Crystal; Space group; Functional; Result
C12H12CdCl2N2O2; P-1; r²SCAN+rVV10; "elastic stiffness C45 -2.0 GPa; elastic stiffness C46 -7.8 GPa; elastic stiffness C56 -1.9 GPa"
Sr2CdUO6; P21/c; DFT (r2SCAN); "elastic stiffness C44 54.7 GPa; elastic stiffness C55 43.3 GPa; elastic stiffness C66 39.6 GPa; elastic stiffness C15 -1.0 GPa; elastic stiffness C25 -1.2 GPa; elastic stiffness C35 4.7 GPa"
Y2CoRhGa; Imm2; DFT (r2SCAN); "elastic stiffness C44 21.9 GPa; elastic stiffness C55 46.5 GPa; elastic stiffness C66 42.0 GPa"
Sr3GaRhO6; R-3c; DFT (r2SCAN); "elastic stiffness C11 222 GPa; elastic stiffness C12 85.0 GPa; elastic stiffness C13 61.0 GPa; elastic stiffness C33 283 GPa; elastic stiffness C44 53.3 GPa; elastic stiffness C14 10.2 GPa"
LaPdGe3; I4mm; DFT (r2SCAN); "elastic stiffness C11 145 GPa; elastic stiffness C12 74.8 GPa; elastic stiffness C13 71.2 GPa; elastic stiffness C33 145 GPa; elastic stiffness C44 45.0 GPa; elastic stiffness C66 38.7 GPa"
Ba4SrIn; P4/mmm; DFT (r2SCAN); "elastic stiffness C11 22.6 GPa; elastic stiffness C12 5.1 GPa; elastic stiffness C13 7.3 GPa; elastic stiffness C33 23.4 GPa; elastic stiffness C44 8.3 GPa; elastic stiffness C66 6.6 GPa"
Sr2Pt2Ga; C2/c; DFT (r2SCAN); "elastic stiffness C11 122 GPa; elastic stiffness C12 50.6 GPa; elastic stiffness C13 60.7 GPa; elastic stiffness C22 105 GPa; elastic stiffness C23 48.9 GPa; elastic stiffness C33 117 GPa"
LaBiIn2Se4; P2/m; r²SCAN+rVV10; elastic stiffness C46 13.8 GPa
ZnGaAlTeSe3; P1; r²SCAN+rVV10; "elastic stiffness C44 37.3 GPa; elastic stiffness C55 37.3 GPa; elastic stiffness C66 35.8 GPa; elastic stiffness C14 0.7 GPa; elastic stiffness C15 -4.0 GPa; elastic stiffness C16 3.7 GPa"
V2MoMnB4; Pmm2; DFT (r2SCAN); "elastic stiffness C44 210 GPa; elastic stiffness C55 211 GPa; elastic stiffness C66 262 GPa"
KEuMo2O8; P-1; DFT (r2SCAN); "elastic stiffness C11 103 GPa; elastic stiffness C12 35.2 GPa; elastic stiffness C13 31.6 GPa; elastic stiffness C22 96.5 GPa; elastic stiffness C23 34.2 GPa; elastic stiffness C33 75.6 GPa"
Mg2FeSbO6; P21/m; r²SCAN+U; "elastic stiffness C44 80.8 GPa; elastic stiffness C55 80.5 GPa; elastic stiffness C66 85.8 GPa; elastic stiffness C15 5.0 GPa; elastic stiffness C25 -2.1 GPa; elastic stiffness C35 2.7 GPa"
ZrCoIrGa; F-43m; DFT (r2SCAN); "elastic stiffness C11 252 GPa; elastic stiffness C12 156 GPa; elastic stiffness C44 88.6 GPa"
Sc3Rh4As4; Immm; DFT (r2SCAN); "elastic stiffness C11 240 GPa; elastic stiffness C12 110 GPa; elastic stiffness C13 110 GPa; elastic stiffness C22 274 GPa; elastic stiffness C23 97.1 GPa; elastic stiffness C33 279 GPa"
Zn3V2O8; C2/c; DFT (r2SCAN); "elastic stiffness C11 183 GPa; elastic stiffness C12 83.8 GPa; elastic stiffness C13 80.7 GPa; elastic stiffness C22 112 GPa; elastic stiffness C23 65.9 GPa; elastic stiffness C33 155 GPa"
Rh3InSnS2; R-3m; DFT (r2SCAN); "elastic stiffness C11 228 GPa; elastic stiffness C12 79.7 GPa; elastic stiffness C13 66.0 GPa; elastic stiffness C33 188 GPa; elastic stiffness C44 55.9 GPa; elastic stiffness C14 -12.3 GPa"